Calculated properties

Calculations on Rb$_{2}$Cu$_{3}$ZnF$_{12}$ (#166) with HSE06 yield a theoretical E$_{g}$ (one spin channel) of 1.95 eV.

With HSE06, we obtain for LuPa$_{2}$O$_{6}$ (#71) a theoretical E$_{g}$ (one spin channel) of 5.26 eV.

With HSE06, we obtain for NaPu2Te3 (Immm) a theoretical E$_{g}$ (one spin channel) of 2.41 eV.

With HSE06, we obtain for Fr$_{3}$Mn$_{2}$O$_{8}$ (#166) a theoretical E$_{g}$ (one spin channel) of 3.76 eV.

With HSE06, we obtain for Ag$_{7}$CrF$_{12}$ (#148) a theoretical E$_{g}$ (one spin channel) of 3.36 eV.

With HSE06, we obtain for AgMn2S4 (P2/m) a theoretical E$_{g}$ (one spin channel) of 2.13 eV.

With HSE06, we obtain for Ag$_{3}$Zn$_{4}$F$_{12}$ (#204) a theoretical E$_{g}$ (one spin channel) of 4.43 eV.

With HSE06, we obtain for Mn3FeN4 (I-42m) a theoretical E$_{g}$ (one spin channel) of 2.84 eV.

Calculations on Mn5S8 (F-43m) with HSE06 yield a theoretical E$_{g}$ (one spin channel) of 1.89 eV.

Calculations on In5Se8 (F-43m) with HSE06 yield a theoretical E$_{g}$ (one spin channel) of 0.92 eV.

Calculations on LuCu$_{6}$O$_{8}$ (#225) with HSE06 yield a theoretical E$_{g}$ (one spin channel) of 2.55 eV.

Calculations on CaSc(BO$_{3}$)$_{2}$ (#148) with HSE06 yield a theoretical E$_{g}$ (one spin channel) of 7.38 eV.

With HSE06, we obtain for Tl$_{2}$PaWO$_{6}$ (#225) a theoretical E$_{g}$ (one spin channel) of 2.79 eV.

With HSE06, we obtain for YAg$_{2}$CuF$_{8}$ (#2) a theoretical E$_{g}$ (one spin channel) of 4.42 eV.

Calculations on Ba$_{2}$AmIrO$_{6}$ (#225) with HSE06 yield a theoretical E$_{g}$ (one spin channel) of 4.65 eV.

With HSE06, we obtain for BaGa(PO$_{4}$)$_{2}$ (#147) a theoretical E$_{g}$ (one spin channel) of 7.63 eV.

Calculations on LiAg$_{2}$F$_{4}$ (#70) with HSE06 yield a theoretical E$_{g}$ (one spin channel) of 4.23 eV.

Calculations on Sr$_{2}$Pt$_{2}$O$_{7}$ (#227) with HSE06 yield a theoretical E$_{g}$ (one spin channel) of 2.88 eV.

Calculations on CsK$_{4}$Ag$_{3}$F$_{12}$ (#204) with HSE06 yield a theoretical E$_{g}$ (one spin channel) of 4.27 eV.

With HSE06, we obtain for Sr4YTi3O12 (Im-3m) a theoretical E$_{g}$ (one spin channel) of 4.25 eV.

Calculations on TlPt(PO$_{4}$)$_{2}$ (#148) with HSE06 yield a theoretical E$_{g}$ (one spin channel) of 4.16 eV.

Calculations on SrAl(PO$_{4}$)$_{2}$ (#164) with HSE06 yield a theoretical E$_{g}$ (one spin channel) of 7.83 eV.

Calculations on Ba$_{4}$MgSn$_{3}$O$_{12}$ (#229) with HSE06 yield a theoretical E$_{g}$ (one spin channel) of 4.44 eV.

Calculations on K$_{5}$(CN$_{2}$)$_{3}$ (#229) with HSE06 yield a theoretical E$_{g}$ (one spin channel) of 4.88 eV.